DFT results

1. SrPb4Se5 (space group Immm): r2SCAN+rVV10 convex hull distance ΔE_hull 6 meV atom⁻¹, cohesive energy (E_coh) 3.79 eV atom⁻¹, density ρ 7.43 g cm⁻³, DFT+SOC formation energy -0.920 eV atom⁻¹
2. Ni2Si (space group P-62m): DFT (r2SCAN) net spin moment 0.00 Bohr magnetons per atom
3. beta-Li2TiO3 (space group C2/c), holes: r2SCAN + SOC Seebeck coefficient (1e+18 cm⁻³ doping, 600 K) 796 μV/K, Seebeck coefficient (1e+19 cm⁻³ doping, 600 K) 598 μV/K, Seebeck coefficient (1e+20 cm⁻³ doping, 600 K) 401 μV/K, Seebeck coefficient (1e+21 cm⁻³ doping, 600 K) 210 μV/K
4. CoPd5Si3 (space group Amm2): DFT (PBEsol) G 41 GPa, tensile modulus 114 GPa
5. CuZnV2O7 (space group C2): r2SCAN and HSE06 (remark: signs depend on the cell's orientation) piezoelectric stress coefficient e14 -0.26 C m⁻², piezoelectric stress coefficient e16 0.14 C m⁻², piezoelectric stress coefficient e21 -0.19 C m⁻², piezoelectric stress coefficient e22 -0.10 C m⁻², piezoelectric stress coefficient e23 -0.06 C m⁻², piezoelectric stress coefficient e25 -0.08 C m⁻²
6. LiBaZr2F11 (space group I4/m): DFT (r2SCAN) stiffness coefficient c16 -28.1 GPa
7. Cd8Te7Se (space group F-43m): r2SCAN+rVV10 and r2SCAN frequency ω of the strongest infrared-active mode 141 cm-1, IR intensity of the most intense mode 1447 km/mol, IR intensity summed over all modes 2035 km/mol, highest polar LO phonon frequency 174 cm-1
8. ordered ZrCuSn0.5Si0.5As (space group P-4m2): DFT (r2SCAN) tin 5p occupation number per atom 2.7, occupied Sn 5p band center relative to the Fermi level -4.11 eV, silicon 3p occupation number per atom 2.9, occupied Si 3p band center relative to the Fermi level -3.78 eV, arsenic 4s occupation number per atom 1.6, occupied As 4s band center relative to the Fermi level -12.32 eV